PET-OMAD-S (machine-learned potential) predicts that La2IrPd (Fm-3m, No. 225) has a volume of the conventional unit cell (Z = 4) of 365.4 Å³.
DFT-PBEsol gives ilmenite-type ZnSnO3 (R-3) a volume of the conventional unit cell (hexagonal axes, 30 atoms) of 343.4 Å³ and a volume per atom of 11.45 Å³.
vdW-DF3-opt2 gives Nb5Se2 (I4/mmm, No. 139) a volume of the conventional unit cell (14 atoms) of 261.2 Å³ and a volume per atom of 18.66 Å³.
MEAM (force field) gives MnFe2Ni3 (P4/nmm, No. 129) a volume of the conventional unit cell (12 atoms) of 138.8 Å³ and a volume per atom of 11.56 Å³.
DFT-PBEsol predicts that ZrNi4S4 (I-42m) has a volume of the conventional unit cell (18 atoms) of 291.3 Å³.
r²SCAN+D4 predicts that C14H6N6Se (P-1, No. 2) has a volume of the conventional unit cell of 580.0 Å³ and a number of formula units Z of 2.
MACE-MPA-0 (machine-learned potential) predicts that InAl3P3As (Pmm2, No. 25) has a volume of the conventional unit cell of 181.6 Å³, a number of formula units Z of 1 and a volume per atom of 22.70 Å³.
r²SCAN+rVV10 predicts that LiSmS2 (R-3m, No. 166) has a volume of the conventional unit cell (hexagonal axes, Z = 3) of 254.2 Å³.
DFT-r2SCAN gives NaAgFeBr4 (P2/m, No. 10) a volume of the conventional unit cell (7 atoms) of 192.9 Å³ and a volume per atom of 27.56 Å³.
SevenNet-l3i5 (machine-learned potential) predicts that ZnGaAsO (Pca21) has a volume of the conventional unit cell of 277.4 Å³, a number of formula units Z of 4 and a volume per atom of 17.34 Å³.
DFT-PBEsol gives Sr3Li2AuSn3 (R32) a volume of the conventional unit cell (hexagonal axes, 27 atoms) of 718.6 Å³ and a volume per atom of 26.62 Å³.
SevenNet-l3i5 (machine-learned potential) predicts that La3FeAl2O9 (P4/mmm, No. 123) has a volume of the conventional unit cell of 171.7 Å³, a number of atoms in the cell of 15 and a volume per atom of 11.45 Å³.
BLYP predicts that Ag2InAuSn2 (P-4m2, No. 115) has a volume of the conventional unit cell of 160.0 Å³ and a number of atoms in the cell of 6.
DFT-r2SCAN gives Na3Y3Te2Se4 (R3m, No. 160) a volume of the conventional unit cell (hexagonal axes) of 997.9 Å³ and a number of atoms in the cell of 36.
Stillinger-Weber (force field) predicts that CdHgSeTe (P3m1, No. 156) has a volume of the conventional unit cell of 123.5 Å³, a number of formula units Z of 1 and a volume per atom of 30.89 Å³.
PET-OMat-S (machine-learned potential) gives InCu2Sb (P21/m, No. 11) a volume of the conventional unit cell of 150.6 Å³ and a number of formula units Z of 2.
PET-MAD-S 1.6 (machine-learned potential) gives SnPb2S3 (Immm, No. 71) a volume of the conventional unit cell of 313.5 Å³, a number of formula units Z of 2 and a volume per atom of 26.13 Å³.
PBE+D3(BJ) predicts that HfSnTeS3 (Pm, No. 6) has a volume of the conventional unit cell of 150.0 Å³ and a number of atoms in the cell of 6.
PET-OMat-S (machine-learned potential) gives CoFe3PdNi (Pm) a volume of the conventional unit cell of 73.04 Å³ and a number of atoms in the cell of 6.
DFT-r2SCAN predicts that NaCu2O2 (Pnma, No. 62) has a volume of the conventional unit cell (20 atoms) of 236.4 Å³.
DFT-HSE06 gives Fe6BSiGe (P-6, No. 174) a volume of the conventional unit cell (Z = 1) of 102.2 Å³.
PBE+U gives GdCu3In3 (Pmmn) a volume of the conventional unit cell (Z = 2) of 278.0 Å³.
PET-OMat-S (machine-learned potential) gives Sc5IrIn4 (P4/mmm, No. 123) a volume of the conventional unit cell (Z = 1) of 214.3 Å³.
r²SCAN+rVV10 predicts that Cs2RbPd3In5 (P-6m2, No. 187) has a volume of the conventional unit cell (Z = 1) of 454.7 Å³.